Simulation summary

Q: What does r²SCAN+rVV10 give for CaLa3Bi2 (P-4m2)?
A: The bulk modulus is 48 GPa.

Q: What does r²SCAN give for ScInNb2O8 (P2)?
A: The bulk modulus is 180 GPa.

Q: What does r²SCAN give for Ca3Mg2Al7 (R-3m)?
A: The bulk modulus is 56 GPa.

Q: What does r²SCAN give for Ho2CoGa8 (P4/mmm)?
A: The bulk modulus is 88 GPa.

Q: What does LDA give for NaAuSe (P63/mmc)?
A: The bulk modulus is 47 GPa.

Q: What does r²SCAN give for PdHfTi2S6 (Cm)?
A: The bulk modulus is 59 GPa.

Q: What does r²SCAN+U give for RaMoO4 (P21/c)?
A: The bulk modulus is 36 GPa.

Q: What does r²SCAN give for CrRh5Pt2 (I4/mmm)?
A: The bulk modulus is 253 GPa.